Simulation summary

r2SCAN run on NdAuO3 (Pbcm) finished: energy separation between the two highest valence bands = 0.00 eV
r²SCAN+rVV10 run on BiSeAt (P3m1) finished: energy separation between the two highest valence bands = 0.26 eV
r²SCAN+rVV10 run on orthorhombic antiperovskite Sr3SiO finished: energy separation between the two highest valence bands = 0.00 eV
r²SCAN+rVV10 run on Cs2LaPrS4 (P2/m) finished: energy separation between the two highest valence bands = 0.00 eV
r2SCAN run on Bi6WO12 (R-3) finished: energy separation between the two highest valence bands = 0.00 eV
r2SCAN run on Na2ScInSi4O12 (C2) finished: energy separation between the two highest valence bands = 0.04 eV
r2SCAN run on NaSrYH6 (P3) finished: energy separation between the two highest valence bands = 0.14 eV
r²SCAN+rVV10 run on C15H13ClN2O2 (P-1) finished: energy separation between the two highest valence bands = 0.04 eV
r²SCAN+rVV10 run on C4H12Cl4S2Zr (Cc) finished: energy separation between the two highest valence bands = 0.00 eV
r²SCAN+rVV10 run on TlHg2AlCl4 (P1) finished: energy separation between the two highest valence bands = 2.15 eV
r2SCAN run on Ho4N2S3 (C2/m) finished: energy separation between the two highest valence bands = 0.67 eV
r2SCAN run on foordite (SnNb2O6) finished: energy separation between the two highest valence bands = 1.00 eV